Compound, Space group, Case, Method, Result
Z-phase TaCrN, P4/nmm, -1.5% biaxial strain in the (001) plane, MACE-MPA-0 (machine-learned potential), ΔE vs. the undeformed cell 9.629 meV per atom; average in-plane stress (tensile positive) -9.714 GPa
Nb3Se2, I4/mmm, "sheet, 2 layers", DFT-LDA, work function 4.17 eV